Task: estimate the r²SCAN result for Zn₂PtMg₄ [R-3m, No. 166].
Answer: unscreened plasma frequency 5.60 eV, rms Fermi velocity ⟨v_F²⟩^(1/2) 8.82 ×10⁵ m/s, ρ0λ product 15.0 ×10⁻¹⁶ Ω m², minimum unscreened plasma frequency 4.68 eV, ħω_p (max) 6.01 eV and product of resistivity and electron mean free path along the most favourable axis 13.5 ×10⁻¹⁶ Ω m²

Task: estimate the r²SCAN result for Rh₃HfSc₂ [P4/mmm, No. 123].
Answer: reflectance dip wavelength 420 nm and reflectance at the dip 31 %

Task: estimate the r²SCAN result for hydrogen bromide phase III ((001) biaxial strain, ε = -1.2%).
Answer: CBM effective mass 0.38 mₑ

Task: estimate the r2SCAN+rVV10 with HSE06 band edges result for cubic TbHg(100) on top of cubic SrO(100) (remark: this method failed a lab check: a barrier's change between two metals on one substrate; 4f levels left out).
Answer: electron injection barrier 0.364 eV and hole injection barrier 4.41 eV

Task: estimate the HSE06 result for CuDySi [P6₃/mmc, No. 194].
Answer: computed energy band gap 0.00 eV

Task: estimate the r2SCAN+rVV10 result for La₄SbS₃ [Pmmm, No. 47].
Answer: per-atom electron population of the occupied La(5d) states 2.1, per-atom electron population of the occupied La(4f) states 0.2, centroid of the occupied La 4f PDOS (EF = 0) -2.26 eV, per-atom electron population of the occupied Sb(5s) states 1.4, centroid of the occupied Sb 5s PDOS (EF = 0) -9.34 eV and per-atom electron population of the occupied Sb(5p) states 3.6

Task: estimate the r2SCAN with HSE06 band edges result for oxygen-site carbon (C_O) in GeTe₂O₆ [P2₁/c, No. 14] (site 4e, (x, y, z) = (0.29, 0.15, 0.99), μ limit with the lowest defect E_form).
Answer: formation energy in the +1 charge state with the Fermi level at the valence band maximum 3.36 eV, formation energy in the -1 charge state with the Fermi level at the valence band maximum 9.08 eV and formation energy in the -2 charge state with the Fermi level at the valence band maximum 12.33 eV

Q: What does r2SCAN+rVV10 give for LaBaI₄ [C2/c, No. 15]?
A: The magnitude of the La quadrupole coupling constant is 42.0 MHz and the highest nuclear quadrupole resonance frequency of lanthanum is 8.93 MHz.

Q: What does r2SCAN+rVV10 with HSE06 band edges give for iodine-site tellurium (Te_I) in rubidium triiodide [Pnma, No. 62] (4c position, (x, y, z) = (0.13, 0.25, 0.54)) (remark: further charges may be stable)?
A: The ZPL (e⁻ capture at q = 0) is 1.60 eV, the reorganization energy for electron capture by the q = 0 defect is 0.59 eV, the mean phonon energy of the q → q − 1 electron-capture transition with q = 0 is 9 meV, the Huang–Rhys factor (lower bound) for electron capture in the 0 charge state is 69.4, the classical energy barrier to non-radiative electron capture by the defect in charge state 0 is 0.43 eV and the peak emission energy Eem for electron capture at charge 0 (if radiative) is 1.01 eV.

Task: estimate the r2SCAN+rVV10 result for Mg₂NaCsSb₂ [P4mm, No. 99].
Answer: hole effective mass in the ab plane 0.40 mₑ and hole effective mass along c 4.9 mₑ

Task: estimate the r2SCAN+D4 result for calcite calcium carbonate.
Answer: static dielectric constant ε0 8.6
Measurements on it find a static permittivity of 8 (calcite).

Task: estimate the r²SCAN result for Zr₅Sc [Amm2, No. 38].
Answer: ρλ product along the least favorable axis 23.4 ×10⁻¹⁶ Ω m²

Q: What does r²SCAN give for Ba2ZnSn [P21/m]?
A: The EFG Vzz (Zn) is 10.7 ×10²¹ V/m², the (Vxx − Vyy)/Vzz at the Zn site is 0.17, the magnitude of the Zn quadrupole coupling constant is 31.6 MHz, the highest nuclear quadrupole resonance frequency of zinc is 9.42 MHz, the EFG Vzz (Sn) is -5.84 ×10²¹ V/m² and the (Vxx − Vyy)/Vzz at the Sn site is 0.76.

Task: estimate the r2SCAN+rVV10 result for In₇CsS₉ [Pmmn, No. 59] (calculated at 300 K).
Answer: median velocity of phonons carrying heat along the best-conducting direction 1.2 km/s and τ_median of heat carriers along the axis of largest κ 6.3 ps

Q: What does r2SCAN+U give for Mn₂Mg₃Si₄O₁₄ [C2/c, No. 15]?
A: The energy above the convex hull is 76 meV per atom and the density is 3.31 g/cm^3.

Task: estimate the r²SCAN result for ZrLiKO₃ [Cmcm, No. 63].
Answer: minimum Li–O interatomic distance 1.85 Å, minimum Zr–O interatomic distance 2.12 Å and minimum K–O interatomic distance 2.83 Å